- Ba2AgAu4As3 (P-4m2), on the lattice of Ba2AgAu4Sb3: DFT (PBEsol) lowest optical phonon at the zone centre (negative if imaginary) -26.36 cm⁻¹
- triclinic Li$_2$CdGeSe$_2$S$_2$ (P1, #1): MACE-MPA-0 (machine-learned potential) lowest optical phonon at the zone centre (negative if imaginary) 64.81 cm⁻¹
- TaCo2Al (Fm-3m), -1.5% uniaxial strain along [110]: DFT (PBEsol) lowest optical phonon at the zone centre (negative if imaginary) 196.6 cm⁻¹
- trigonal Ca$_2$In$_2$S$_5$ (P-3m1, #164), (0001) plane strained biaxially by +1.6%: HSE06+D3 lowest optical phonon at the zone centre (negative if imaginary) 27.91 cm⁻¹
- Y4CS3 (I4/mmm): PET-OMAD-S (machine-learned potential) lowest optical phonon at the zone centre (negative if imaginary) 103.4 cm⁻¹
- tetragonal W$_3$Fe$_5$ (P4/mmm, #123): r2SCAN meta-GGA lowest optical phonon at the zone centre (negative if imaginary) 81.69 cm⁻¹
- NiPt (R-3m), +0.75% biaxial strain in the (10-10) plane: EAM (force field) lowest optical phonon at the zone centre (negative if imaginary) 104.9 cm⁻¹
- SrMn2H6 (P6/mmm): r2SCAN meta-GGA lowest optical phonon at the zone centre (negative if imaginary) 119.9 cm⁻¹
- tetragonal ordered Ba$_{0.25}$Sr$_{0.75}$HfO$_3$ (P4/mmm, #123): DFT (PBEsol) lowest optical phonon at the zone centre (negative if imaginary) -49.89 cm⁻¹, mean electronic relative permittivity 4.546, long-wavelength refractive index (mean over directions) 2.132, birefringence (extraordinary less ordinary index) 0.000
- tetragonal BaHf$_2$As$_2$ (I4/mmm, #139): PET-MAD-S 1.6 (machine-learned potential) lowest optical phonon at the zone centre (negative if imaginary) 64.83 cm⁻¹
- ilmenite ZnSnO$_3$, ε_[0001] = +2.4%, uniaxial: HSE06 hybrid DFT lowest optical phonon at the zone centre (negative if imaginary) 106.9 cm⁻¹
- trigonal ordered Ga$_{0.25}$Al$_{0.75}$P (P3m1, #156): DFT (PBEsol) lowest optical phonon at the zone centre (negative if imaginary) 70.06 cm⁻¹, mean electronic relative permittivity 8.910, long-wavelength refractive index (mean over directions) 2.985, birefringence (extraordinary less ordinary index) 0.052
- alpha-TiPt, ε_[001] = +1.5%, uniaxial: HSE06 hybrid DFT lowest optical phonon at the zone centre (negative if imaginary) 72.47 cm⁻¹
- tetragonal ScSi$_2$NbO$_8$ (I-4, #82): DFT (PBEsol) lowest optical phonon at the zone centre (negative if imaginary) 214.2 cm⁻¹, mean electronic relative permittivity 5.145, mean lattice thermal conductivity at 300 K 11.24 W/(m K), lattice thermal conductivity across the c axis at 300 K 12.87 W/(m K), lattice thermal conductivity along the c axis at 300 K 7.981 W/(m K), mean lattice thermal conductivity at 300 K with a single isotope of each element 11.26 W/(m K)
- LaIrSi (P4/nmm): DFT (PBEsol) lowest optical phonon at the zone centre (negative if imaginary) 102.4 cm⁻¹
- tetragonal BaCaMg (I4mm, #107), +2% biaxial (110) strain at constant perpendicular cell length: HSE06 hybrid DFT lowest optical phonon at the zone centre (negative if imaginary) 80.13 cm⁻¹
- Rh7Ga (Fm-3m), +2.4% uniaxial strain along [001]: HSE06 hybrid DFT lowest optical phonon at the zone centre (negative if imaginary) 112.9 cm⁻¹
- tetragonal Ru$_2$Ga$_3$ (I4/mmm, #139), ε_[100] = +1.5%, uniaxial: MACE-MPA-0 (machine-learned potential) lowest optical phonon at the zone centre (negative if imaginary) 94.10 cm⁻¹
- trigonal Au$_2$Se (P-3m1, #164): DFT (PBEsol) lowest optical phonon at the zone centre (negative if imaginary) 99.10 cm⁻¹
- TiVWN3 (P-6): DFT (PBEsol) lowest optical phonon at the zone centre (negative if imaginary) 273.9 cm⁻¹
- rhombohedral MgBi$_2$Te$_4$ (R-3m, #166): BEEF-vdW lowest optical phonon at the zone centre (negative if imaginary) 25.43 cm⁻¹
- Nb2PtAl3 (Cmmm), +2% biaxial strain in the (001) plane, other dimensions held: r2SCAN meta-GGA lowest optical phonon at the zone centre (negative if imaginary) 57.50 cm⁻¹
- tetragonal CrHfF$_6$ (I4/mmm, #139): DFT-LDA lowest optical phonon at the zone centre (negative if imaginary) -29.84 cm⁻¹
- tetragonal Ba$_5$In (P4/mmm, #123), (100) plane strained biaxially by +2.4%: HSE06 hybrid DFT lowest optical phonon at the zone centre (negative if imaginary) 19.70 cm⁻¹